DFT results

[r2SCAN] Zr3B4 in Immm, orthorhombic: cell volume = 169.8 Å³, number of atoms in the cell = 14, volume per atom = 12.13 Å³
[r2SCAN] Ca2Pd2O5 in P21/m, monoclinic: cell volume V (18 atoms) = 224.5 Å³, volume per atom = 12.47 Å³
[PBEsol] Ba2N in R-3m, rhombohedral: unit cell volume (hexagonal axes) = 300.0 Å³, number of atoms in the cell = 9, volume per atom = 33.34 Å³
[PBEsol] FeMn4 in I4/m, tetragonal (remark: not the ground state; doubtful): unit cell volume (Z = 2) = 102.5 Å³
[r2SCAN] Ce2NpN4 in Pbam: conventional cell volume (14 atoms) = 214.2 Å³
[r2SCAN+U] ZnMnFeF6 in P42nm: unit cell volume (18 atoms) = 221.4 Å³
[PBEsol] ZrSi6CGe6 in R3m, rhombohedral: unit-cell volume (hexagonal axes) = 838.6 Å³, number of atoms in the cell = 42
[r2SCAN+rVV10] high-temperature BaSiO3: unit-cell volume (Z = 4) = 315.6 Å³
[PET-OMat-S (machine-learned potential)] La2Ag3Zn in Cm, monoclinic: unit-cell volume = 290.4 Å³, number of atoms in the cell = 12
[r2SCAN] CaScNi3Si4 in Cmcm, orthorhombic: cell volume V (36 atoms) = 535.3 Å³
[r2SCAN] Li7Sr2CuN4 in Imm2, orthorhombic: unit cell volume (Z = 2) = 383.0 Å³, volume per atom = 13.68 Å³
[r2SCAN+rVV10] SnIBr in P3m1, trigonal: conventional cell volume = 111.1 Å³, number of atoms in the cell = 3